Computed values

At the r2SCAN+rVV10 with HSE06 band edges level, an orthorhombic CaNb2O6 (010)/cubic Cu3VS4 (110) heterostructure shows a valence band offset (CaNb2O6 relative to Cu3VS4) of -3.26 eV and a conduction band offset (CaNb2O6 relative to Cu3VS4) of 0.02 eV.
According to r2SCAN+rVV10 with HSE06 band edges, Pbcn FeAl3Si2(001) on I-4 ZnAl2Te4(100) (remark: this method failed a lab check: a barrier's change between two metals on one substrate) has an n-type Schottky barrier height of 1.52 eV and a p-type Schottky barrier height of 0.68 eV.
According to r2SCAN, SnSi5 in I-4m2 (+3% uniaxial strain parallel to [001]) has a cell length a of 3.938 Å, a c of 17.46 Å, a mass density of 3.178 g/cc, a mean distance to the closest neighbouring atom of 2.419 Å, a shortest Sn nearest-neighbour distance of 2.566 Å and a first-shell Sn bond distance (max.) of 2.566 Å.
According to r2SCAN, Ca2Ir2Cu in Immm has a worst-axis ρ0λ of 63.0 ×10⁻¹⁶ Ω m².
At the PBEsol level, SrNi2Si2 in I4/mmm shows a mean atomic volume of 16.2 Å³ per atom.
According to HSE06, AgCuZnSnTe4 in I-4 has a theoretical Eg^dir of 0.65 eV.
According to r2SCAN, a (012)-oriented Zr4Co3Rh surface in Pm (CoRh-terminated, with 2 Zr beneath and, on the other side, terminated by 2 Co, with 2 Zr beneath) has an average surface formation energy of 1.77 J m⁻² and a mean direction-averaged surface stress (tensile positive) of 1.9 N/m.
At the r2SCAN level, HfFe2Si2 in Pbcm shows a mean atomic volume of 13.2 Å³ per atom.